{"compound": "A15 SnNb3", "method": "DFT (PBEsol)", "volume of the conventional unit cell (8 atoms) [Å³]": 145.2}
{"compound": "IrRhFeSc", "space_group": "F-43m", "method": "r2SCAN meta-GGA", "volume of the conventional unit cell (Z = 4) [Å³]": 239.5}
{"compound": "PtRbCsGe", "space_group": "R3m", "method": "r2SCAN+rVV10", "volume of the conventional unit cell (hexagonal axes) [Å³]": 493.6, "number of atoms in the cell": 12, "volume per atom [Å³]": 41.13}
{"compound": "Mo", "space_group": "Im-3m", "method": "DFT (PBEsol)", "volume of the conventional unit cell (2 atoms) [Å³]": 30.69}